DFT results

According to r2SCAN+rVV10, LaVSe4 (P-1) has an E_exf per unit area of 16.3 meV/Å², an E_exf of 66 meV per atom, an ionization potential (IP) of the isolated layer of 6.34 eV and a single-layer electron affinity of 5.05 eV.

According to r2SCAN+rVV10, phosphorus (P-3m1, no. 164) has an E_exf per unit area of 15.4 meV/Å², an E_exf of 71 meV per atom, an ionization potential (IP) of the isolated layer of 6.42 eV and a single-layer electron affinity of 4.26 eV.

According to r2SCAN+rVV10, YFe (P6₃/mmc, no. 194) has an E_exf per unit area of 92.6 meV/Å², an E_exf of 297 meV per atom, a Fermi-level DOS of the isolated layer of 0.78 per eV per atom, a work function W of the 2D sheet of 3.24 eV and a net moment μ_net of the free-standing layer of 1.84 μB per formula unit.

According to r2SCAN+rVV10, Gd₂SiI₂ (P-3m1, no. 164) has an E_exf per unit area of 13.7 meV/Å², an E_exf of 43 meV per atom, an exfoliation energy relative to a lower-energy bulk stacking of 14.1 meV/Å² and an ionization potential (IP) of the isolated layer of 4.86 eV.

According to r2SCAN+rVV10, BiSbTeSe2 (R3m) has an E_exf per unit area of 20.5 meV/Å².

According to r2SCAN+rVV10, AgAlP₂S₆ (P2₁, no. 4) has an E_exf per unit area of 16.3 meV/Å².

According to r2SCAN+rVV10, ScInBr₄ (C2/m, no. 12) has an E_exf per unit area of 12.4 meV/Å², an E_exf of 66 meV per atom, an ionization potential (IP) of the isolated layer of 5.98 eV and a single-layer electron affinity of 4.40 eV.

According to r2SCAN+rVV10, C₁₂H₁₀Cu₃N₃₆O₂ (P-1, no. 2) has an E_exf per unit area of 39.7 meV/Å², an E_exf of 53 meV per atom, an ionization potential (IP) of the isolated layer of 7.27 eV and a single-layer electron affinity of 5.63 eV.